At the r2SCAN level, HP2-SiS2 shows a unit-cell volume of 817.0 Å³ and a number of atoms in the cell of 36. According to r2SCAN, Y4N3 [I4/mmm] has a volume of the unit cell of 237.6 Å³, a number of formula units Z of 2 and a volume per atom of 16.97 Å³.